{"formula": "BiSbAs", "sg": "P3m1", "xc": "r2SCAN+rVV10", "ΔE vs. competing phases [meV atom⁻¹]": 16}
{"formula": "lithium borohydride", "sg": "I-42m", "xc": "DFT-r2SCAN", "ΔE vs. competing phases [meV atom⁻¹]": 26}
{"formula": "Au3Cs4I13", "sg": "Im-3", "xc": "r2SCAN+rVV10", "ΔE vs. competing phases [meV atom⁻¹]": 14}
{"formula": "V3K2O8", "sg": "P1", "xc": "DFT-r2SCAN", "ΔE vs. competing phases [meV atom⁻¹]": 54}
{"formula": "NiCuO2", "sg": "C2/m", "xc": "DFT-r2SCAN", "ΔE vs. competing phases [meV atom⁻¹]": 21}
{"formula": "Ca4Li2Si2O9", "sg": "I-42m", "xc": "DFT-r2SCAN", "ΔE vs. competing phases [meV atom⁻¹]": 50}
{"formula": "Be2RbCN3", "sg": "Cmcm", "xc": "r2SCAN+rVV10", "ΔE vs. competing phases [meV atom⁻¹]": 18}
{"formula": "CsAs3O4Cl2", "sg": "P1", "xc": "r2SCANh", "ΔE vs. competing phases [meV atom⁻¹]": 35}
{"formula": "PaTaN3", "sg": "Cmcm", "xc": "DFT-r2SCAN", "ΔE vs. competing phases [meV atom⁻¹]": 0, "density of states at the Fermi level [per eV per atom]": 0.18}
{"formula": "CsSb3O4I2", "sg": "P1", "xc": "DFT-r2SCAN", "ΔE vs. competing phases [meV atom⁻¹]": 81}
{"formula": "Cr2PbS4", "sg": "P2/m", "xc": "r2SCAN+rVV10", "ΔE vs. competing phases [meV atom⁻¹]": 49}
{"formula": "Co2ThB2", "sg": "I4/mmm", "xc": "DFT-r2SCAN", "ΔE vs. competing phases [meV atom⁻¹]": -57, "density of states at the Fermi level [per eV per atom]": 0.33}
{"formula": "Sn3Ge2O10", "sg": "P21/c", "xc": "DFT-r2SCAN", "ΔE vs. competing phases [meV atom⁻¹]": 59, "atomisation energy per atom [eV atom⁻¹]": 4.85}
{"formula": "SnInAuTe4", "sg": "I-4", "xc": "r2SCAN+rVV10", "ΔE vs. competing phases [meV atom⁻¹]": 37}
{"formula": "PdBrCl", "sg": "P-1", "xc": "r2SCAN+rVV10", "ΔE vs. competing phases [meV atom⁻¹]": 38}
{"formula": "PaRbS3", "sg": "I4/mcm", "xc": "DFT-r2SCAN", "ΔE vs. competing phases [meV atom⁻¹]": -64}
{"formula": "Mo4VB15", "sg": "P-6m2", "xc": "DFT-PBE", "ΔE vs. competing phases [meV atom⁻¹]": 33, "atomisation energy per atom [eV atom⁻¹]": 6.56, "density of states at the Fermi level [per eV per atom]": 0.20}
{"formula": "SnLi", "sg": "Imma", "xc": "DFT-r2SCAN", "ΔE vs. competing phases [meV atom⁻¹]": 17, "density of states at the Fermi level [per eV per atom]": 0.28}
{"formula": "HgLuTlSe3", "sg": "P-1", "xc": "rev-vdW-DF2", "ΔE vs. competing phases [meV atom⁻¹]": 23}
{"formula": "HfMg2O4", "sg": "Fd-3m", "xc": "DFT-r2SCAN", "ΔE vs. competing phases [meV atom⁻¹]": 78}
{"formula": "2H-barium cobaltite", "sg": "P63/mmc", "xc": "DFT-r2SCAN", "ΔE vs. competing phases [meV atom⁻¹]": -67, "density of states at the Fermi level [per eV per atom]": 0.50}
{"formula": "Al3Zn2Mn8Nb3", "sg": "I4/mmm", "xc": "DFT-r2SCAN", "ΔE vs. competing phases [meV atom⁻¹]": 40, "density of states at the Fermi level [per eV per atom]": 0.60}
{"formula": "sodium metavanadate", "sg": "R-3", "xc": "DFT-r2SCAN", "ΔE vs. competing phases [meV atom⁻¹]": 48}
{"formula": "Rh3Lu", "sg": "Pm-3m", "xc": "DFT-r2SCAN", "ΔE vs. competing phases [meV atom⁻¹]": 14, "density of states at the Fermi level [per eV per atom]": 0.91}